Calculated properties

formula & symmetry & method & result \\
\hline
ZrVS$_8$ & P422, No. 89 & PBEsol & volume of the unit cell 180.8 Å³; number of atoms in the cell 10; volume per atom 18.08 Å³ \\
Si2H8N2 & P21/c & rVV10 & volume of the unit cell (Z = 2) 245.6 Å³ \\
V$_2$Al & Cmcm, No. 63 & r²SCAN & volume of the unit cell (12 atoms) 166.2 Å³ \\
cubic CsPbCl3 & Pm-3m & MACE-MPA-0 (machine-learned potential) & volume of the unit cell (Z = 1) 190.3 Å³; volume per atom 38.06 Å³ \\
K$_2$Mo$_2$O$_7$ & P-1, No. 2 & BLYP & volume of the unit cell (22 atoms) 391.2 Å³ \\
Gd2Mn2Si2C & C2/m & r²SCAN & volume of the unit cell (14 atoms) 235.5 Å³; volume per atom 16.82 Å³ \\
LaNiSnGe & Cmcm, No. 63 & PET-OMat-S (machine-learned potential) & volume of the unit cell 348.3 Å³; number of atoms in the cell 16 \\
Li$_2$TaVS$_6$ & R3, No. 146 & PBEsol & volume of the unit cell (hexagonal axes, Z = 3) 528.2 Å³ \\
cubic perovskite BaNbO$_3$ & - & r²SCAN+rVV10 & volume of the unit cell 68.35 Å³; number of formula units Z 1; volume per atom 13.67 Å³ \\
C$_7$H$_8$O$_3$ & P2$_1$/c, No. 14 & r²SCAN+rVV10 & volume of the unit cell (72 atoms) 600.5 Å³ \\
GaAlSSe$_2$ & Cc, No. 9 & HSE06 & volume of the unit cell (20 atoms) 489.4 Å³ \\
TaNbSb$_2$ & Imm2, No. 44 & revPBE & volume of the unit cell 175.7 Å³; number of formula units Z 2 \\